{"formula": "orthorhombic Hg₇Cd₂₄PdTe₃₂", "sg": "Cmm2", "xc": "r2SCAN+rVV10", "remark": "the magnetic order is undecided", "magnetic moment per formula unit [μB]": 2.00}
{"formula": "orthorhombic Co₄GaSn₃", "sg": "Pmmm", "xc": "AM05", "remark": "another spin order may be lower", "magnetic moment per formula unit [μB]": 2.64}